Simulation summary

tetragonal ordered Ba$_{0.125}$Sr$_{0.5}$Ca$_{0.375}$ (P4/mmm, #123) / r2SCAN / atomization energy per atom: 1.90 eV atom⁻¹ / crystallographic density D$_{x}$: 2.44 g/cm3
rhombohedral Ba$_{7}$LaRh$_{3}$ (R3m, #160) / r²SCAN+rVV10 / atomization energy per atom: 3.64 eV atom⁻¹ / crystallographic density D$_{x}$: 4.83 g/cm3
trigonal LaY$_{2}$ (P$\bar{3}$m1, #164) / r2SCAN / atomization energy per atom: 4.02 eV atom⁻¹ / crystallographic density D$_{x}$: 5.02 g/cm3
tetragonal HgP$_{2}$ (P4$_{3}$2$_{1}$2, #96) / r2SCAN / atomization energy per atom: 2.42 eV atom⁻¹ / crystallographic density D$_{x}$: 6.31 g/cm3 / energy of formation including the spin-orbit interaction: -0.034 eV atom⁻¹
BaLa2Ir (R3m) / r2SCAN / atomization energy per atom: 4.75 eV atom⁻¹ / crystallographic density D$_{x}$: 6.18 g/cm3
triclinic CsKH$_{2}$O$_{2}$ (P1, #1) / AFQMC / atomization energy per atom: 3.396 eV atom⁻¹
monoclinic Tl$_{2}$HgNpBr$_{8}$ (P2/m, #10) / r²SCAN+rVV10 / atomization energy per atom: 2.95 eV atom⁻¹ / crystallographic density D$_{x}$: 5.62 g/cm3 / energy of formation including the spin-orbit interaction: -1.077 eV atom⁻¹
monoclinic SrCdH$_{2}$O$_{2}$F$_{2}$ (Pm, #6) / AFQMC / atomization energy per atom: 4.057 eV atom⁻¹
monoclinic K$_{2}$NpPu$_{2}$S$_{6}$ (C2/m, #12) / r²SCAN+rVV10 / atomization energy per atom: 4.90 eV atom⁻¹ / crystallographic density D$_{x}$: 5.23 g/cm3